First-principles data

| formula | symmetry | system | method | calculated band gap [eV] |
|---|---|---|---|---|
| Ti₂Se₉ | P1̄ | - | HSE | 1.4 |
| Al₂PAs | Pmc2₁ | under 6 GPa | DD-RSH-CAM | 2.4 |
| Cs2AgTaTe4 | Fddd | - | r²SCAN | 1.8 |
| K₂CdGeSeS₃ | Cm | - | HSE | 3.5 |
| Ga₂SiSe | I4̄2d | - | r2SCAN+rVV10 | 1.4 |
| InGaAl₂Sb₂As₂ | Cm | +3.6% axial strain along [010] at fixed cross-section | HSE | 0.9 |
| BaMgP2 | Pnma | - | HSE | 0.8 |
| SrScPd₂Al | I4̄m2 | - | DFT-LDA | 0.0 |